First-principles data

compound, symmetry, case, theory, thermoelectric power (TEP) at 600 K with doping of 1e+18 per cubic centimetre [μV/K], thermoelectric power (TEP) at 600 K with doping of 1e+19 per cubic centimetre [μV/K], thermoelectric power (TEP) at 600 K with doping of 1e+20 per cubic centimetre [μV/K], thermoelectric power (TEP) at 600 K with doping of 1e+21 per cubic centimetre [μV/K]
ZrSnTe₄, #36, electrons in the conduction band, HSE06 + SOC, -455, -378, -196, -58